Computed values

nickel subsulfide (Ni3S2) [R32, No. 155] by rev-vdW-DF2 → magnetic moment 0.00 μB per formula unit
H8Si7O3F6 [P1] by r²SCAN+rVV10 → magnetic moment 0.00 μB per formula unit
Cu25As2Se10 [P1, No. 1] by DFT (PBEsol) → total spin moment 0.00 μB/formula unit
Ag2NiO2 [C2/m, No. 12] by DFT (r2SCAN) (remark: the magnetic order is undecided) → total spin moment 0.00 μB/formula unit
Ca2MnSnO6 [P2_1/c, No. 14] by r²SCAN+U → magnetic moment per formula unit 3.0 μB
VTeF [P2/m, No. 10] by r²SCAN+rVV10 (remark: the magnetic order is undecided) → total spin moment 2.0 μB/formula unit
Zn2VO4 [Imma, No. 74] by DFT (r2SCAN) → net moment per formula unit 0.00 μB
SiAsH [R3m] by r²SCAN+rVV10 → magnetic moment 0.00 μB per formula unit
NdZnIn3 [I4mm, No. 107] by hybrid DFT (HSE06) (remark: another spin order may be lower) → magnetic moment 3.20 μB/formula unit
Ti2GaN [P63/mmc] by r²SCANh → magnetic moment per formula unit 0.00 μB
CdZnSiS4 [I-4, No. 82] by DFT (PBEsol) → total magnetization 0.00 μB per formula unit
stannite copper cadmium tin sulfide [I-42m, No. 121] by hybrid DFT (HSE06) → net magnetic moment 0.00 μB/formula unit
ScV5Si5 [C2/m, No. 12] by DFT (r2SCAN) → net moment 0.00 μB/formula unit
Sr4NiCo3 [Pmm2, No. 25] by BEEF-vdW (remark: another spin order may be lower) → net magnetic moment 2.38 μB per formula unit
Rh2SbTe6 [Pm] by r²SCAN+rVV10 → total spin moment per formula unit 0.00 μB
Zn2AsI [I-42d, No. 122] by DFT (r2SCAN) → net moment 0.00 μB/formula unit
CsSbTeSe3 [P-1] by r²SCAN+rVV10 → total spin moment per formula unit 0.00 μB
GaI3 [Cmc21] by DFT (r2SCAN) → net magnetic moment per f.u. 0.00 μ_B
Au9Ti24N16 [Cm] by DFT (r2SCAN) (remark: the magnetic order is undecided) → net magnetic moment per f.u. 4.19 μ_B
H2PbRu2As2O10 [C2/m, No. 12] by DFT (r2SCAN) (remark: not the ground state) → net magnetic moment 2.00 μB per formula unit
Ca2YF7 [P-1] by DFT (r2SCAN) → total magnetic moment 0.00 μB/formula unit
NaAgSiS3 [Cc, No. 9] by revTPSS → magnetic moment per formula unit 0.00 μB
Y2MoO5 [Pnma, No. 62] by DFT (r2SCAN) → magnetic moment per formula unit 0.00 μB
MgAgGe [P4/nmm, No. 129] by DFT (PBEsol) → total magnetic moment 0.00 μB/formula unit